Computed values

Calculations on eta-carbide CCr3Nb3 (compare: mixture) with DFT-PBEsol yield a volume in PBEsol of 13.30 Å³ per atom and a formation energy in PBEsol of -0.220 eV per atom.